Simulation summary

crystal  symmetry  method  result
ZnRuZr2  P4/mmm, no. 123  SCAN+rVV10  volume of the conventional unit cell (Z = 1) 70.67 Å³
rock-salt YS  -  r²SCAN  unit cell volume 168.7 Å³; number of atoms in the cell 8; volume per atom 21.09 Å³
UZrN2  R-3m  GGA-PBEsol  unit cell volume (hexagonal axes) 153.0 Å³; number of atoms in the cell 12
Nb2W  Fmmm  MACE-MPA-0 (machine-learned potential)  volume of the unit cell (12 atoms) 209.2 Å³; volume per atom 17.43 Å³
TiZrSe4  P2/m, no. 10  vdW-DF2  unit cell volume 161.3 Å³; number of formula units Z 1; volume per atom 26.88 Å³
HfBa2O4  I4/mmm, no. 139  r2SCAN+rVV10  cell volume V 231.7 Å³; number of formula units Z 2
In2Ga2Te5Se  Cm, no. 8  r2SCAN+D3(BJ)  unit-cell volume 619.9 Å³; number of formula units Z 2; volume per atom 31.00 Å³
Sr3Cr2O8  R-3m  revPBE  volume of the conventional unit cell (hexagonal axes) 575.6 Å³; number of atoms in the cell 39
CsCl-type HgLa  Pm-3m, no. 221  GGA-PBE  cell volume V (2 atoms) 60.07 Å³
Ti6AlGe  Amm2  r²SCAN  unit cell volume 267.7 Å³; number of atoms in the cell 16
IrWP  Pnma, no. 62  r²SCAN  unit-cell volume 166.9 Å³; number of atoms in the cell 12
ilmenite NbLiO3  -  r²SCAN  unit cell volume (hexagonal axes) 334.8 Å³; number of atoms in the cell 30; volume per atom 11.16 Å³